{"compound": "Li4CuCoO4", "space_group": "P2/m", "method": "MACE-MPA-0 (machine-learned potential)", "cell volume V (Z = 1) [Å³]": 97.41}
{"compound": "Hg3Ga", "space_group": "P63/mmc", "method": "PBE", "unit cell volume [Å³]": 199.8, "number of atoms in the cell": 8}
{"compound": "wurtzite lithium bromide", "method": "PBE+D3(BJ)", "cell volume [Å³]": 98.11, "number of atoms in the cell": 4}
{"compound": "rhombohedral HgAsP", "space_group": "R3m", "method": "HISS+SOC", "remark": "doubtful: it relaxed to a cell whose proportions differ from the given one's by over 8%", "unit cell volume (hexagonal axes) [Å³]": 233.3, "number of atoms in the cell": 9}
{"compound": "orthorhombic Hf5C4N", "space_group": "Immm", "method": "r²SCAN", "unit cell volume [Å³]": 246.6, "number of atoms in the cell": 20}
{"compound": "trigonal ordered MoS1.5Se0.5", "space_group": "P3m1", "method": "PBE+D3(BJ)", "volume of the unit cell (12 atoms) [Å³]": 214.4}
{"compound": "rock-salt calcium oxide", "space_group": "Fm-3m", "method": "PET-MAD-S 1.6+D3(BJ) (machine-learned potential)", "unit cell volume (Z = 4) [Å³]": 108.9}
{"compound": "monoclinic Cu2HgSiTe4", "space_group": "C2", "method": "PBEsol", "unit-cell volume [Å³]": 439.4, "number of formula units Z": 2}